Compound & Space group & Functional & ε2^inter(0.5 eV) & ε2^inter(0.75 eV) & ε2^inter(1 eV) & ε2^inter(1.25 eV) & ε2^inter(1.5 eV) & ε2^inter(2 eV) \\
\hline
ZrAg₂Zn & P4mm & r2SCAN meta-GGA & 78 & 54 & 45 & 25 & 20 & 15 \\